Simulation summary

crystal; symmetry; functional; result
SrNiIn3 intermetallic; Pnma, orthorhombic; r²SCAN; "Ni 3d electron count per atom (filled states) 8.9; centroid of the occupied Ni 3d PDOS (EF = 0) -1.64 eV; In 5s electron count per atom (filled states) 1.2; centroid of the occupied In 5s PDOS (EF = 0) -5.46 eV; In 5p electron count per atom (filled states) 2.3; centroid of the occupied In 5p PDOS (EF = 0) -2.73 eV"
ordered Zr0.75Ti0.25As0.5P0.5; P3m1, trigonal; r²SCAN; "As 4p electron count per atom (filled states) 3.8; centroid of the occupied As 4p PDOS (EF = 0) -3.27 eV; P 3p electron count per atom (filled states) 3.8; centroid of the occupied P 3p PDOS (EF = 0) -4.16 eV"
barium silver zinc antimonide Ba2AgZn3Sb4; P-4m2, tetragonal; r²SCAN+rVV10; "Ba 5p electron count per atom (filled states) 6.0; centroid of the occupied Ba 5p PDOS (EF = 0) -14.32 eV; Ag 4d electron count per atom (filled states) 9.9; centroid of the occupied Ag 4d PDOS (EF = 0) -5.14 eV; Zn 3d electron count per atom (filled states) 10; centroid of the occupied Zn 3d PDOS (EF = 0) -7.91 eV"
Ni9Ge2Sb; P4/mmm, tetragonal; r²SCAN; "Ni 3d electron count per atom (filled states) 8.9; centroid of the occupied Ni 3d PDOS (EF = 0) -2.11 eV; Ge 4s electron count per atom (filled states) 1.5; centroid of the occupied Ge 4s PDOS (EF = 0) -9.97 eV; Ge 4p electron count per atom (filled states) 3.0; centroid of the occupied Ge 4p PDOS (EF = 0) -5.05 eV"
FeCrO2F2; Pmm2, orthorhombic; r²SCAN+U+rVV10; "F 2p electron count per atom (filled states) 5.6; centroid of the occupied F 2p PDOS (E_VBM = 0) -4.36 eV"
hafnium titanium nickel arsenide HfTi2Ni4As4; Pm, monoclinic; r²SCAN; "Hf 5d electron count per atom (filled states) 3.3; centroid of the occupied Hf 5d PDOS (EF = 0) -3.37 eV; Ti 3d electron count per atom (filled states) 3.0; centroid of the occupied Ti 3d PDOS (EF = 0) -2.38 eV; Ni 3d electron count per atom (filled states) 8.9; centroid of the occupied Ni 3d PDOS (EF = 0) -2.36 eV"
Rb5CmO4; Pmmn, orthorhombic; r²SCAN+rVV10; "Rb 4p electron count per atom (filled states) 5.9; centroid of the occupied Rb 4p PDOS (E_VBM = 0) -11.30 eV; Cm 6d PDOS per atom integrated over occupied states 1.6; centre of the filled Cm 6d band with respect to the valence band maximum -1.87 eV; Cm 5f PDOS per atom integrated over occupied states 7.1; centre of the filled Cm 5f band with respect to the valence band maximum -0.84 eV"
CsIrTeO6; Imma, orthorhombic; r²SCAN; "Cs 5p electron count per atom (filled states) 6.0; centroid of the occupied Cs 5p PDOS (E_VBM = 0) -6.69 eV; Ir 5d electron count per atom (filled states) 6.3; centroid of the occupied Ir 5d PDOS (E_VBM = 0) -4.33 eV; Te 5s electron count per atom (filled states) 0.7; centroid of the occupied Te 5s PDOS (E_VBM = 0) -10.77 eV"
Rb4SrU3O12; Im-3m; r²SCAN; "O 2p electron count per atom (filled states) 4.7; centroid of the occupied O 2p PDOS (E_VBM = 0) -1.91 eV"
Sc8AsSe4S3; R-3m, rhombohedral; r²SCAN; "Se 4p electron count per atom (filled states) 4.8; centroid of the occupied Se 4p PDOS (EF = 0) -4.86 eV; S 3p electron count per atom (filled states) 4.7; centroid of the occupied S 3p PDOS (EF = 0) -5.79 eV"
Hf4Co2Ga5 intermetallic; P2/m, monoclinic; r²SCAN; "Hf 5d electron count per atom (filled states) 3.1; centroid of the occupied Hf 5d PDOS (EF = 0) -2.49 eV; Co 3d electron count per atom (filled states) 7.8; centroid of the occupied Co 3d PDOS (EF = 0) -2.20 eV; Ga 4s electron count per atom (filled states) 1.1; centroid of the occupied Ga 4s PDOS (EF = 0) -6.75 eV"
Ba2PdPtIn4 intermetallic; Amm2, orthorhombic; r²SCAN; "Ba 5p electron count per atom (filled states) 5.9; centroid of the occupied Ba 5p PDOS (EF = 0) -13.96 eV; Pd 4d electron count per atom (filled states) 9.4; centroid of the occupied Pd 4d PDOS (EF = 0) -3.13 eV; Pt 5d electron count per atom (filled states) 9.2; centroid of the occupied Pt 5d PDOS (EF = 0) -3.16 eV"